Simulation summary

crystal  space group  functional  remark  result  measured
amorphous Ni44Ti27Al19P10  -  DFT-r2SCAN  a learned potential made the glass; some cells are partly ordered  states at Fermi level 0.65 per eV per atom; bare Sommerfeld coefficient 1.8 ×10⁻⁴ k_B/K per atom  -
tetragonal O2Zr  P4_2/nmc, #137  DFT-r2SCAN  -  vibrational entropy (50 K) 3.0 J/(mol K); vibrational entropy (100 K) 12.6 J/(mol K); vibrational entropy (200 K) 35.4 J/(mol K); vibrational entropy (298 K) 55.5 J/(mol K); vibrational entropy (600 K) 100.2 J/(mol K); vibrational entropy (1000 K) 136.5 J/(mol K)  O2Zr (baddeleyite, P21/c): standard entropy = 50.4 J/(mol K)
cubic LaNa2O6Ru  Fm-3m, #225  PBEsol+DMFT  -  electronic heat capacity coefficient γ 15.85 mJ/(mol K²)  -
monoclinic MgO8Si2Sr3  C2/c, #15  DFT-r2SCAN  -  isochoric heat capacity (50 K) 46 J/(mol K); isochoric heat capacity (100 K) 119 J/(mol K); isochoric heat capacity (200 K) 207 J/(mol K); isochoric heat capacity (298 K) 256 J/(mol K); isochoric heat capacity (600 K) 315 J/(mol K); isochoric heat capacity (1000 K) 336 J/(mol K)  -